Simulation summary

We ran r2SCAN on Au₄BaSr₂ (I4̄2d, no. 122) and found that its average volume per atom is 29.7 Å3/atom.
We ran r2SCAN+SOC on RhSnTa (F4̄3m, no. 216) and found that its r²SCAN bandgap including SOC is 1.12 eV.
When SrGdF5 (C2/c) is calculated with r2SCAN, the theoretical Eg (direct) is 6.49 eV.
When conduction electrons in Br₆DyLiRb₂ (Fm3̄m, no. 225) is calculated with HSE06, the peak thermoelectric power factor per relaxation time at 300 K is 20 ×10¹⁰ W/(m K² s), the peak thermoelectric power factor per relaxation time at 600 K is 43 ×10¹⁰ W/(m K² s) and the peak thermoelectric power factor per relaxation time at 900 K is 55 ×10¹⁰ W/(m K² s).
Experiment gives MnSe2 (Pa-3) a formation enthalpy of -180.5 kJ/mol, or -0.62359 eV/atom (298 K). We ran r2SCAN+rVV10 on MnSe₂ (R3̄m, no. 166) (remark: doubtful: it includes the strain energy of another functional's geometry) and found that its formation enthalpy is -0.67 eV atom⁻¹.
When an O-site vacancy (V_O) in Bi₂O₁₃P₄ (C2/c, no. 15) (Wyckoff site 8f, x = 0.11, y = 0.49, z = 0.39, optimal growth conditions for forming this defect) is calculated with r2SCAN with HSE06 band edges, the ΔHf (EF = E_VBM + Eg/2) is 1.08 eV.
When Cd₂LuO₆Sb (C2/m, no. 12) (in the unit cell of Ca₂LuSbO₆) is calculated with mBJ, the theoretical band gap Eg is 3.43 eV.
When MgO₆Ru₂ (P321, no. 150) (temperature: 300 K) is calculated with r2SCAN, the median mean free path of heat carriers is 110 nm, the median group velocity vg of the heat carriers is 4.3 km/s and the median τph (heat carriers) is 24 ps.
When BBa₂Ge₂Ir₂ (C2/m, no. 12) is calculated with r2SCAN, the mean Bader atomic volume of barium is 27.2 Å³, the mean Bader atomic volume of iridium is 25.7 Å³, the mean Bader atomic volume of germanium is 23.8 Å³ and the mean Bader atomic volume of boron is 11.0 Å³.
When BaUHfS6 (P-31c) is calculated with r2SCAN+rVV10, the valence-band hole effective mass within the ab plane is 1.3 mₑ and the hole mass parallel to the c-axis is 2.5 mₑ.
When Ag₃LiO₂ (Ibam, no. 72) is calculated with r2SCAN, the shear elastic modulus is 21 GPa and the modulus of elasticity is 59 GPa.
When RhSnSr₄ (C2/c, no. 15) is calculated with r2SCAN, the Vzz(Rh) is -8.42 ×10²¹ V/m², the asymmetry parameter η of the Rh EFG tensor is 0.33, the Vzz(Sn) is 14.4 ×10²¹ V/m² and the asymmetry parameter η of the Sn EFG tensor is 0.16.